First-principles data

monoclinic SnMoO2 (space group P2/c), 300 K
functional: r²SCAN+U+rVV10
remark: metallic, and in good metals electrons carry most of the heat; the lattice part leaves out scattering by electrons, so may be too high
lattice thermal conductivity: 7.1 W/(m K)
isotopically pure lattice thermal conductivity: 7.3 W/(m K)
lattice thermal conductivity in 100 nm grains: 5.3 W/(m K)
lattice thermal diffusivity: 3.1 mm²/s
isochoric heat capacity: 2.29 MJ/(m³ K)
heat capacity weighted anharmonic linewidth percent of frequency: 1.9

Nb5Ru6Ga (space group C2/m)
functional: r2SCAN
electrons per atom (filled shells, Nb 4d): 4.0
band centre from the Fermi level (filled shells, Nb 4d): -3.17 eV
electrons per atom (filled shells, Ru 4d): 7.3
band centre from the Fermi level (filled shells, Ru 4d): -3.05 eV
electrons per atom (filled shells, Ga 4s): 1.1
band centre from the Fermi level (filled shells, Ga 4s): -7.73 eV

tetragonal CaRh2Ga2 (space group P4/mbm)
functional: r2SCAN
interband ε2 (0.5 eV): 26
interband ε2 (0.75 eV): 26
interband ε2 (1 eV): 21
interband ε2 (1.25 eV): 13
interband ε2 (1.5 eV): 17
interband ε2 (2 eV): 16

orthorhombic SrMn5P3 (space group Cmcm)
functional: r2SCAN
largest spin moment within a sphere: 3.45 μB
best other order less best altermagnet: -69 meV per magnetic atom

monoclinic ordered Rb1.25Na0.75S (space group Pm)
functional: r2SCAN
lowest optical phonon at the zone centre (negative if imaginary): 48.01 cm⁻¹
mean electronic relative permittivity: 3.330
long-wavelength refractive index (mean over directions): 1.825

Ag(BF4)2 (space group C2/m)
functional: r²SCAN+rVV10
electron effective mass: 40.00 m_e

Na2Tl(CO3)(PO4) (space group P21/m)
functional: r²SCAN shifted to the HSE06 gap
refractive index at long wavelengths: 1.66
electronic permittivity: 2.76
refractive index at 589 nm: 1.69
birefringence at long wavelengths: 0.064
birefringence at 589 nm: 0.062
Abbe number: 29

tetragonal AgAlSiSe4 (space group I-4)
functional: r²SCAN+rVV10
energy above hull: 6 meV/atom
cohesive energy: 3.84 eV/atom
density: 4.55 g/cm³

monoclinic Pd4BiSe (space group C2/m), manganese substitutional on palladium (next to 1 Bi, 7 Pd and 3 Se), site fraction 1/16
functional: r2SCAN
lattice constant a: 7.371 Å
lattice constant b: 16.19 Å
lattice constant c: 4.650 Å
mean distance from the doped site to its 11 nearest neighbours: 2.853 Å
change in volume per atom: 0.518 %

(116)-oriented tetragonal LiPd2Ag surface (space group I4/mmm)
functional: r2SCAN
work function: 4.36 eV

YWN3 (space group P21/m), O on N's site, site 2e at 0.07 0.25 0.65
functional: r²SCAN with HSE06 band edges
remark: further charges may be stable
zero phonon line (hole capture at charge 0): 2.17 eV
relaxation energy (hole capture at charge 0): 0.44 eV
mean phonon energy (hole capture at charge 0): 82 meV
lower bound on the Huang Rhys factor (hole capture at charge 0): 5.3
classical barrier to nonradiative capture (hole capture at charge 0): 1.71 eV
emission peak if radiative (hole capture at charge 0): 1.73 eV

SrPdZn2 (space group R-3m)
functional: r2SCAN
colour CIELAB (L*): 84
colour CIELAB (a*): -1
colour CIELAB (b*): 14
colour CIELAB (C*): 14